{"compound": "Cs2LiCuF6", "space_group": "P-3m1", "method": "DFT-r2SCAN", "unit cell volume (10 atoms) [Å³]": 167.2}
{"compound": "Co2PtSi6", "space_group": "P-3m1", "method": "DFT-PBEsol", "unit cell volume (9 atoms) [Å³]": 122.1}
{"compound": "LiAg3Al4O8", "space_group": "C2", "method": "MACE-MPA-0 (machine-learned potential)", "unit cell volume [Å³]": 416.6, "number of atoms in the cell": 32}
{"compound": "In4S5Se", "space_group": "C2", "method": "CHGNet 0.3.0+D3(BJ) (machine-learned potential)", "unit cell volume (20 atoms) [Å³]": 455.9}
{"compound": "barium titanate", "space_group": "C2/m", "method": "DFT-r2SCAN", "unit cell volume [Å³]": 328.9, "number of atoms in the cell": 20, "volume per atom [Å³]": 16.45}
{"compound": "W2TaSi2C5", "space_group": "P3m1", "method": "DFT-r2SCAN", "unit cell volume [Å³]": 120.9, "number of atoms in the cell": 10, "volume per atom [Å³]": 12.09}
{"compound": "In3Ga2AsBi4", "space_group": "R3m", "method": "PET-MAD-S 1.6 (machine-learned potential)", "unit cell volume (hexagonal axes) [Å³]": 1013, "number of formula units Z": 3}
{"compound": "IGZO", "space_group": "R3m", "method": "PET-MAD-S 1.6 (machine-learned potential)", "unit cell volume (hexagonal axes, 21 atoms) [Å³]": 244.3}